{"compound": "MgPdF6(01-12)/ScTaO4(010) interface", "method": "r²SCAN+rVV10 with HSE06 band edges", "valence offset (film less substrate) [eV]": -1.50, "conduction offset (film less substrate) [eV]": -3.06}